{"compound": "MnCd2ZnO4", "space_group": "P3m1", "method": "PET-OMat-S (machine-learned potential)", "cell volume V [Å³]": 121.2, "number of atoms in the cell": 8}
{"compound": "Pb2SiC", "space_group": "P3m1", "method": "PET-MAD-S 1.6 (machine-learned potential)", "cell volume V (8 atoms) [Å³]": 171.6}
{"compound": "Y2ZrC3", "space_group": "C2/m", "method": "PET-OMat-S (machine-learned potential)", "cell volume V [Å³]": 181.9, "number of formula units Z": 2}
{"compound": "InGaAsSb", "space_group": "P3m1", "method": "LDA", "cell volume V [Å³]": 110.5, "number of formula units Z": 1}
{"compound": "α-NaFeO2-type SrHfN2", "method": "r²SCANh", "cell volume V (hexagonal axes, Z = 3) [Å³]": 169.8}
{"compound": "Al2VO4", "space_group": "C2", "method": "HSE06", "cell volume V [Å³]": 1067, "number of formula units Z": 16, "volume per atom [Å³]": 9.530}
{"compound": "Sc4AlGaN2", "space_group": "P-6m2", "method": "PET-OMat-S (machine-learned potential)", "cell volume V [Å³]": 129.0, "number of formula units Z": 1, "volume per atom [Å³]": 16.12}
{"compound": "Ta3V2Si", "space_group": "Cmmm", "method": "PBEsol", "cell volume V (12 atoms) [Å³]": 183.9}
{"compound": "MgSb2S4", "space_group": "Pbam", "method": "r²SCAN+rVV10", "cell volume V [Å³]": 375.2, "number of atoms in the cell": 14}
{"compound": "Sr3AsI3", "space_group": "P21/m", "method": "r²SCAN+rVV10", "cell volume V (Z = 2) [Å³]": 552.0}
{"compound": "Ga2InN3", "space_group": "P3m1", "method": "PBE+SOC", "cell volume V [Å³]": 79.05, "number of atoms in the cell": 6}
{"compound": "Rh3CuGa4", "space_group": "P4/mmm", "method": "PBEsol", "cell volume V (8 atoms) [Å³]": 107.0}